{"compound": "RhCo3", "space_group": "Imm2", "method": "r2SCAN", "volume of the conventional unit cell (Z = 2) [Å³]": 93.30, "volume per atom [Å³]": 11.66}
{"compound": "TiPbO₃", "space_group": "I4/mcm", "method": "WC", "volume of the conventional unit cell (20 atoms) [Å³]": 243.0}
{"compound": "SiC₂N₄", "space_group": "P4̄n2", "method": "PBE", "volume of the conventional unit cell (Z = 2) [Å³]": 283.9}
{"compound": "Ag₂KPS₄", "space_group": "I4̄2m", "method": "optB88-vdW", "volume of the conventional unit cell [Å³]": 363.5, "number of formula units Z": 2}